DFT results

In the lab, Te (hexagonal-rhombohedral, P3121) shows a density of 6.25 g/cm³. Within rev-vdW-DF2, Te (space group P41) is found to have a density of 6.321 g/cm³, a mean distance to the nearest neighbour of 2.860 Å, a lattice constant c of 7.256 Å and a mean distance from the Te site to its 2 nearest neighbours of 2.860 Å.

Nb7WMn4Ge2 (space group Pmm2) was studied in r²SCAN, where its density equals 9.00 g/cm³, its energy above competing phases equals 57 meV/atom, its cohesive energy equals 5.45 eV/atom and its states at Fermi level equals 0.64 per eV per atom.

non-crystalline Ga14Ge17As9Te28.8Se31.2 (at.%) was studied in a learned potential, where its density equals 4.857 g/cm³, its number density equals 32.415 atoms/nm³ and its mean coordination equals 2.843.

Within r²SCAN, In2B6N5P3 (space group P3m1) is found to have a density of 4.541 g/cm³, a mean distance to the nearest neighbour of 1.753 Å, a lattice constant a of 3.049 Å, a lattice constant c of 20.78 Å and a mean distance from the In site to its first shell of neighbours of 2.069 Å.

Within r²SCAN, LuSi2TaO8 (space group I-4) is found to have a density of 7.661 g/cm³, a mean distance to the nearest neighbour of 1.729 Å, a lattice constant a of 4.712 Å, a lattice constant c of 10.54 Å and a mean distance from the Lu site to its 8 nearest neighbours of 2.275 Å.

NaCa3Si2N5 (space group C2/c) was studied in r²SCAN, where its density equals 3.18 g/cm³, its energy above competing phases equals -24 meV/atom and its cohesive energy equals 4.96 eV/atom.

ZrOSe (space group R-3m) was studied in r2SCAN+rVV10, where its density equals 5.73 g/cm³, its energy above competing phases equals 55 meV/atom and its cohesive energy equals 6.47 eV/atom.

Within r²SCAN, SrZn2F6 (space group P-31m) is found to have a density of 4.34 g/cm³, an energy above competing phases of 12 meV/atom and a cohesive energy of 4.24 eV/atom.

Ti2MoZn (space group P4/mmm) was studied in r²SCAN, where its density equals 6.81 g/cm³, its energy above competing phases equals -14 meV/atom, its cohesive energy equals 4.33 eV/atom and its states at Fermi level equals 0.92 per eV per atom.

Within r2SCAN+rVV10, Pr3SnTe2 (space group C2/c) is found to have a density of 6.69 g/cm³, an energy above competing phases of -24 meV/atom and a states at Fermi level of 0.34 per eV per atom.

Within r²SCAN, Hf2TcPt (space group Fm-3m) is found to have a density of 15.36 g/cm³, a cohesive energy of 6.99 eV/atom and a states at Fermi level of 0.759 per eV per atom.

Within r²SCAN, Fe3Ni2 (space group Immm) is found to have a density of 8.29 g/cm³.

Within r²SCAN, V3Se4 (space group P63/m) is found to have a density of 5.19 g/cm³.

Within r2SCAN+D4, HfTeSe4 (space group P2/m) is found to have a density of 6.33 g/cm³ and an energy above competing phases of 29 meV/atom.

Co6H (space group P-3m1) was studied in r²SCAN, where its density equals 8.72 g/cm³, its cohesive energy equals 4.35 eV/atom and its states at Fermi level equals 0.55 per eV per atom.

Within r²SCAN, Na2SrSn4 (space group C2/c) is found to have a density of 4.75 g/cm³, an energy above competing phases of 15 meV/atom, a cohesive energy of 2.81 eV/atom and a states at Fermi level of 0.07 per eV per atom.

non-crystalline Ge22As38Te40 (at.%) was studied in r2SCAN+rVV10 (remark: a learned potential made the glass), where its density equals 5.195 g/cm³, its Young's modulus equals 22.592 GPa, its mean coordination equals 2.840, its mean bond length equals 2.588 Å and its formation energy equals 0.083 eV/atom.

Zn2(BF4)As (space group I-42d) was studied in r2SCAN+rVV10, where its density equals 3.56 g/cm³, its energy above competing phases equals 22 meV/atom and its cohesive energy equals 4.10 eV/atom.

K3SrF5 (space group Cm) was studied in r²SCAN, where its density equals 2.74 g/cm³, its energy above competing phases equals 89 meV/atom and its cohesive energy equals 4.25 eV/atom.

Within r2SCAN+rVV10, AgIn3Sb2Te2 (space group P-4m2) is found to have a density of 5.79 g/cm³, an energy above competing phases of 12 meV/atom and a cohesive energy of 2.97 eV/atom.

Within r2SCAN+rVV10, non-crystalline (HfO2)0.85(TiO2)0.15 (remark: a learned potential made the glass) is found to have a density of 8.78 g/cm³.

Ga3Al (space group Cm) was studied in r²SCAN, where its density equals 5.08 g/cm³, its energy above competing phases equals 27 meV/atom, its cohesive energy equals 3.00 eV/atom and its states at Fermi level equals 0.13 per eV per atom.

LaZnSn (space group P-6m2) was studied in r²SCAN, where its density equals 6.78 g/cm³.

trigonal Ti2C (space group R-3m) was studied in r²SCAN, where its density equals 4.52 g/cm³, its energy above competing phases equals 20 meV/atom, its cohesive energy equals 6.39 eV/atom and its states at Fermi level equals 0.67 per eV per atom.